r2SCAN+rVV10 run on Br6CeY (C2/m) finished: local magnetic moment on Ce = 1.01 μ_B
r2SCAN run on AuCu2Ti (F-43m) finished: heat of formation = -0.2 eV per atom